{"compound": "tetragonal YAuOSe", "space_group": "P4/nmm", "method": "r2SCAN", "unit cell volume (Z = 2) [Å³]": 146.6}
{"compound": "tetragonal LuTiGe", "space_group": "P4/nmm", "method": "MACE-MPA-0 (machine-learned potential)", "unit cell volume [Å³]": 118.6, "number of formula units Z": 2, "volume per atom [Å³]": 19.77}